Q: What does r2SCAN with HSE06 band edges give for substitutional Li on the Sr site (Li$_\text{Sr}$) in Sr$_{2}$Ge$_{3}$O$_{8}$ (space group #12)?
A: The (−1/0) level relative to the valence band maximum is 1.19 eV and the (−1/0) level's depth below the conduction band minimum is 3.48 eV.

Task: estimate the r2SCAN with HSE06 band edges result for substitutional O on the N site (O$_\text{N}$) in γ-Si$_{3}$N$_{4}$ (space group #227).
Answer: (−1/+1) level relative to the valence band maximum 4.49 eV and (−1/+1) level's depth below the conduction band minimum 0.26 eV

Q: What does DFT-HSE06 give for interstitial Cu in BeO (space group P42/mnm) (remark: further charges may be stable)?
A: The (+1/+2) level relative to the valence band maximum is 2.65 eV, the (+1/+2) level's depth below the conduction band minimum is 6.48 eV, the (−1/+1) level relative to the valence band maximum is 6.92 eV and the (−1/+1) level's depth below the conduction band minimum is 2.22 eV.

Q: What does r2SCAN with HSE06 band edges give for substitutional Sr on the Cs site (Sr$_\text{Cs}$) in CsBa$_{2}$Ta$_{3}$O$_{10}$ (space group #123)?
A: The (0/+1) level relative to the valence band maximum is 3.37 eV and the (0/+1) level's depth below the conduction band minimum is 0.01 eV.